Ce2C2Cl in C2/c
functional: DFT (r2SCAN)
n(Ce 5d) per atom summed over filled states: 1.9
E_F-referenced center of mass of the occupied Ce 5d partial DOS: -3.27 eV
n(Ce 4f) per atom summed over filled states: 1.1
E_F-referenced center of mass of the occupied Ce 4f partial DOS: -0.37 eV
n(C 2p) per atom summed over filled states: 3.0
E_F-referenced center of mass of the occupied C 2p partial DOS: -3.82 eV

wurtzite MgSe in P63mc, +2% biaxial strain in the (0001) plane
functional: DFT-PBEsol
cell volume per atom: 26.6 Å³ per atom

HfVAl2 in P4/mmm
functional: DFT (r2SCAN)
mean Hf Bader volume: 16.8 Å³
mean V Bader volume: 14.8 Å³
mean Al Bader volume: 17.5 Å³

Ti2W5 intermetallic in R-3m, No. 166
functional: DFT (r2SCAN)
absorption cross section per particle volume (C_abs/V) for a small sphere immersed in water, 400 to 700 nm: 12 μm²/μm³
absorption cross section per particle volume (C_abs/V) for a small sphere immersed in water, 700 to 1350 nm: 4.4 μm²/μm³

lithium cerium telluride Li3CeTe3 in R-3, No. 148
functional: r2SCAN+rVV10
electron effective mass in the ab plane: 44 m_0

SrYIn2 in P4/mmm
functional: DFT (r2SCAN)
DOS at E_F: 0.57 per eV per atom

magnesium amidoborane monoammoniate in P21/c, No. 14, (110) surface, half a layer of H termination above half a layer of H, HB, 2 H (out of H2B), half a layer of N2H4, half a layer of H, half a layer of N2H4, B (out of H2B), half a layer of H, 2 H, 2 H, MgN2, half a layer of H and MgH2, from the bulk band edges
functional: r2SCAN+rVV10
surface electron affinity (EA): 1.22 eV

Ga2SbAs in I-42d, Cr on Ga's site
functional: r2SCAN+rVV10 with HSE06 band edges
(0/-) charge transition level above the VBM: 0.56 eV
(0/-) charge transition level below the CBM: 0.51 eV

Cs3SO4F in P-43m
functional: DFT (r2SCAN)
E_form: -2.19 eV per atom

BaSiTeO6 in P-31c, No. 163
functional: DFT (r2SCAN)
rms atomic displacement of barium per Cartesian direction at 298 K: 0.089 Å
rms atomic displacement of silicon per Cartesian direction at 298 K: 0.068 Å
rms atomic displacement of tellurium per Cartesian direction at 298 K: 0.062 Å
rms atomic displacement of oxygen per Cartesian direction at 298 K: 0.082 Å

BaAgTeSe3 in P21/m, No. 11
functional: r2SCAN+rVV10
mean Ag Bader volume: 20.7 Å³
mean Ba Bader volume: 27.4 Å³
mean Te Bader volume: 26.2 Å³
mean Se Bader volume: 31.0 Å³

W2IrRh intermetallic in I4/mmm, No. 139, neutral W antisite on the Rh site (WRh), 32-atom cell
functional: DFT-PBEsol
near-Fermi-level density of states (DOS, window half-width ≈ 0.4 eV): 0.565 states/eV per atom

C10H8MnN14 in P-1, No. 2
functional: r2SCAN+rVV10
mean Bader charge on manganese atoms: 1.53 e
mean Bader charge on carbon atoms: 0.30 e
mean Bader charge on nitrogen atoms: -0.38 e
mean Bader charge on hydrogen atoms: 0.10 e

palladium nickel boride PdNi2B in Cmcm, No. 63
functional: optB88-vdW
near-Fermi-level density of states (DOS, window half-width ≈ 0.2 eV): 0.617 states/eV per atom

CuGeON in Pmc21, electrons
functional: r2SCAN with spin–orbit coupling
S (600 K, doping 1e+18 cm⁻³): -502 μV/K
S (600 K, doping 1e+19 cm⁻³): -306 μV/K
S (600 K, doping 1e+20 cm⁻³): -131 μV/K

calcium aluminum germanide CaAlGe in P63/mmc, No. 194
functional: DFT (r2SCAN)
imaginary part of the dielectric constant due to interband transitions at 0.5 eV: 1.8
imaginary part of the dielectric constant due to interband transitions at 0.75 eV: 3.1
imaginary part of the dielectric constant due to interband transitions at 1 eV: 3.5
imaginary part of the dielectric constant due to interband transitions at 1.25 eV: 14
imaginary part of the dielectric constant due to interband transitions at 1.5 eV: 19
imaginary part of the dielectric constant due to interband transitions at 2 eV: 18

Be2Si2P3Sb in C2
functional: DFT (r2SCAN)
remark: without LO-TO splitting
highest phonon wavenumber at q = 0 (without LO–TO splitting): 572 1/cm

titanium diselenide (0001) (P-3m1) grown on molybdenum diselenide (0001) (P63/mmc)
functional: r2SCAN+rVV10
shortest interfacial contact distance: 3.47 Å
interfacial dipole energy: 0.24 eV

amorphous Nd0.6Sc0.4O1.5 on 4H-SiC
functional: r2SCAN with hybrid band edges
remark: a learned potential made the glass; this method failed a lab check: barrier for electrons; 4f levels left out
electron tunneling barrier: 0.08 eV

Fe3Ni2Pd in Cmmm
functional: DFT (r2SCAN)
real dielectric function ε_1(633 nm): -8.1
imaginary relative permittivity (2nk) at 633 nm: 29

TaNb2Se6H3 in Cc
functional: rVV10
E_form: -0.70 eV per atom

BaCr(PO4)2 in C2/m, No. 12
functional: DFT (r2SCAN)
theoretical band gap: 0.48 eV

6H-zinc sulfide, Zn hopping between interstitial positions, ion charge: 2, path: the easiest that leads in all three directions
functional: r2SCAN on a learned potential's paths
migration barrier E_m for 3D percolation: 0.76 eV

Mg3WN3 in Cmcm
functional: DFT (r2SCAN)
width of the energy range where the principal components of Re ε differ in sign: 0.75 eV
mean ε2 over 800–2500 nm (interband only, no Drude term): 3.9

manganese(II) fluoride (110) (P42/mnm)/beryllium telluride (110) (F-43m) junction
functional: r2SCAN+rVV10 with HSE06 band edges
hole barrier from MnF2 into BeTe: -2.53 eV
electron barrier from BeTe into MnF2: -0.0916 eV

Ca4Mn3SbO12 in P-1, No. 2
functional: r2SCAN+U
net spin moment with SOC: 10.00 μB per formula unit

Zr3IrCuNiAl3 in P-6, No. 174
functional: DFT-PBEsol
lowest ω_opt(Γ) (< 0 if imaginary): 133.4 1/cm
phonon contribution to the basal-plane electrical resistivity at room temperature: 397.6 μΩ·cm
phonon-limited electrical resistivity ρ_c at room temperature: 18.55 μΩ·cm
electron-phonon interaction constant lambda: 0.316
electron mean free path λ (300 K): 6.690 nm

Ta2PdSe4S2 in C2/m, No. 12
functional: r2SCAN+rVV10
mean Bader charge on palladium atoms: 0.20 e
mean Bader charge on tantalum atoms: 1.90 e
mean Bader charge on selenium atoms: -0.63 e
mean Bader charge on sulfur atoms: -0.75 e

a-In0.62Al0.38O1.5
functional: DFT (r2SCAN)
remark: a learned potential made the glass
static relative permittivity ε_r: 13.693

potassium bismuth uranium telluride K3Bi3UTe8 in R-3m, No. 166
functional: r2SCAN+rVV10
mean Bader charge on potassium atoms: 0.80 e
mean Bader charge on bismuth atoms: 0.90 e
mean Bader charge on uranium atoms: 1.80 e
mean Bader charge on tellurium atoms: -0.86 e

Ca3TeO6 in P21/c, at 300 K
functional: DFT (r2SCAN)
median mean free path of heat-carrying phonons: 27 nm
median group velocity of heat-carrying phonons: 3.6 km s⁻¹
thermal-conductivity-weighted median phonon lifetime: 5.4 ps

ε-Au3In
functional: BEEF-vdW
E_form: -0.10 eV per atom